Computed values

[HSE06+D3] GaSn4I6Br3Cl4 [P-3]: magnetic moment per formula unit = 0.00 μB
[r2SCAN+U] double perovskite Ba2NiO6W: magnetic moment per formula unit = 0.00 μB
[r2SCAN+U] rhombohedral Ag2NiO6Te [R3, #146]: magnetic moment per formula unit = 0.00 μB
[r2SCAN meta-GGA] orthorhombic C2LaMn [Pmc2_1, #26]: magnetic moment per formula unit = 2.4 μB
[TPSS] TlMnF3 [Pm-3m]: magnetic moment per formula unit = 0.00 μB
[r2SCAN meta-GGA] orthorhombic CsF6RbV [Cmcm, #63] (remark: another spin order may be lower): magnetic moment per formula unit = 1.00 μB
[r2SCAN+U] rhombohedral CoIrO2 [R-3m, #166]: magnetic moment per formula unit = 0.00 μB
[r2SCAN meta-GGA] beta-ErH2 [Fm-3m] (remark: 4f moments left out): magnetic moment per formula unit = 0.00 μB